DFT results

With DFT-r2SCAN, we obtain for Sr3V2H2O5 [Immm] a mean Bader charge on strontium atoms of 1.57 e, a mean Bader charge on vanadium atoms of 1.75 e, a mean Bader charge on oxygen atoms of -1.40 e and a mean Bader charge on hydrogen atoms of -0.61 e.
Calculations on YZrN$_{2}$ [R-3m] with DFT-r2SCAN yield an Y c-axis RMS displacement at 298 K of 0.056 Å, an rms displacement of Y perpendicular to c at 298 K of 0.053 Å, a Zr c-axis RMS displacement at 298 K of 0.053 Å, an rms displacement of Zr perpendicular to c at 298 K of 0.056 Å, a N c-axis RMS displacement at 298 K of 0.063 Å and an rms displacement of N perpendicular to c at 298 K of 0.064 Å.
With DFT-r2SCAN, we obtain for Sc$_{4}$NbRu$_{5}$ [P4/mmm] a plasma energy of 5.67 eV, an RMS Fermi velocity of 6.46 ×10⁵ m/s, a ρ$_{0}$ × λ of 10.6 ×10⁻¹⁶ Ω m², a lowest Drude plasma frequency of 4.57 eV, a maximum plasma frequency of 6.15 eV and a product of resistivity and electron mean free path along the most favourable axis of 9.30 ×10⁻¹⁶ Ω m².
With DFT-r2SCAN, we obtain for Nb$_{12}$Zn$_{3}$Al [Pmmm] a N(E$_{F}$) of 1.01 per eV per atom.
With DFT-r2SCAN, we obtain for SrRh$_{2}$H$_{7}$ [Cmmm] a bulk modulus of 101 GPa.
With DFT-r2SCAN, we obtain for CoRuP [Pnma] a N(E$_{F}$) of 0.51 per eV per atom.
Calculations on Sc2I3 [C2/m] with r2SCAN+rVV10 yield a computed minimum direct band gap with spin-orbit coupling of 0.81 eV.
Calculations on Ir$_{2}$ZnSn$_{2}$ [P-3m1] with DFT-r2SCAN yield a formation enthalpy of -0.23 eV/atom.
With DFT-r2SCAN, we obtain for TaV$_{2}$W$_{3}$Mo$_{6}$ [Cmmm] an imaginary part of the interband dielectric function at 0.5 eV of 66, an imaginary part of the interband dielectric function at 0.75 eV of 45, an imaginary part of the interband dielectric function at 1 eV of 38, an imaginary part of the interband dielectric function at 1.25 eV of 36, an imaginary part of the interband dielectric function at 1.5 eV of 34 and an imaginary part of the interband dielectric function at 2 eV of 26.
With r2SCAN+rVV10, we obtain for IrO$_{2}$(110) (P4$_{2}$/mnm) on a NbP(101) (I4$_{1}$md) substrate a W$_{sep}$ of 3.09 J m⁻², a shortest interatomic distance across the interface of 1.64 Å and a contact potential of 1.51 eV.
Calculations on Sc2Co5AlB2 [P4/mbm] with r2SCAN+DMFT at 600 K with a fixed double counting yield a magnetic-ion character at the poorer band edge in DMFT, set to 0 if gapless or if a wide band determines the gap of 0.00 %.
Calculations on C9H6BrNO [P21/c] with r2SCAN+rVV10 yield a formation enthalpy of 0.01 eV/atom.
With DFT-r2SCAN, we obtain for HfPt$_{7}$ [Fm-3m] a formation enthalpy of -0.55 eV/atom.
Calculations on SrIn$_{2}$P$_{2}$ [P6$_{3}$/mmc] (start: r²SCAN, carriers: holes) with G₀W₀@r2SCAN, with spin-orbit coupling where it matters, averaged at 300 K, over all directions yield an avg. m$_{h}$* at the G0W0 level of 0.20 m0.
Calculations on Zr$_{3}$CN$_{2}$ [Immm] with DFT-r2SCAN yield a Zr 4d contribution to N(E$_{F}$) in states per eV per Zr atom of 0.44, a C 2p contribution to N(E$_{F}$) in states per eV per C atom of 0.11 and a N 2p contribution to N(E$_{F}$) in states per eV per N atom of 0.11.
Calculations on FeNi$_{2}$Pt$_{3}$ [Cmmm] with DFT-r2SCAN yield a J$_{s}$ of 0.91 T and a DOS spin polarization at E$_{F}$ of -57 %.
With r2SCAN + spin-orbit coupling, we obtain for C$_{2}$H$_{7}$N [P2$_{1}$/c] a spin-orbit-induced spin splitting in the valence band of 0.00 meV, a spin-splitting parameter α of the valence band of 0.00 eV Å, an energy separation of the spin-split conduction bands of 0.00 meV and a conduction band spin splitting parameter α$_{c}$ of 0.00 eV Å.
Calculations on Rh4Bi4Se3S [R3] (-0.8% uniaxial strain along [11-20]) with DFT-PBEsol (remark: without LO-TO splitting) yield a highest optical phonon frequency at Γ of 287 1/cm.
Calculations on GeO$_{2}$(110) (P4$_{2}$/mnm) on a Sr$_{3}$As$_{4}$(110) (Fdd2) substrate with r2SCAN+rVV10 yield a W$_{sep}$ of 1.15 J m⁻², a shortest interatomic distance across the interface of 2.43 Å and an interface dipole potential step ΔV of 1.85 eV.
With DFT-r2SCAN, we obtain for BaCa$_{3}$Ir [P6$_{3}$/mmc] a d$_{NN}$(Ca–Ir) of 2.79 Å and a d$_{NN}$(Ba–Ca) of 4.07 Å.
With r2SCAN+rVV10, we obtain for Ba$_{5}$Sn$_{2}$P$_{6}$ [Pbam] a bulk modulus of 43 GPa.
Calculations on SrAsS3 [P21/c] with r2SCAN+rVV10 yield a modulus of elasticity in shear of 16.8 GPa, a Young's modulus of 43.1 GPa, a Poisson's ratio of 0.28, a crystal density of 3.45 g/cm^3, a B of 33.1 GPa and a universal elastic anisotropy (A$_{U}$) of 0.46.
With DFT-HSE06, we obtain for ordered Zn$_{4}$Al$_{0.5}$Ga$_{0.5}$ [C2/m] (under biaxial strain of -1.5% in the (001) plane) (remark: doubtful: it relaxed to a cell whose proportions differ from the given one's by over 8%) a mean density of states in a window of roughly ±0.2 eV centred on E$_{F}$ of 0.257 states/eV per atom, a strain-induced change in total energy of 2.472 meV/atom and a direction-averaged in-plane stress σ$_{ip}$ (positive for tension) of -1.290 GPa.
With DFT-r2SCAN, we obtain for CsOH [Pnma] an electron Fröhlich coupling constant of 4.45, an electron polaron stabilization energy of 149 meV, a polaron mass for electrons of 2.0 m0 and an average longitudinal optical (LO) phonon energy of 31 meV.